Formula & Symmetry & System & Method & Remark & Surface energy [J/m2] \\
\hline
OsWSc & Imma & (121) facet & r²SCAN & - & 2.63 \\
CaAs2 & Pnma & (010) surface, 7.6 Å film & LDA & doubtful: it includes the strain energy of another functional's geometry & 0.67 \\
MnK$_{2}$S$_{2}$ & Ibam & (130) facet, terminated by K over half a layer of S and KS & r2SCAN+rVV10 & - & 0.40 \\
ScHf2Zr3N6 & C2/m & (010) surface, 9.6 Å film & PET-OMAD-S (machine-learned potential) & - & 3.06 \\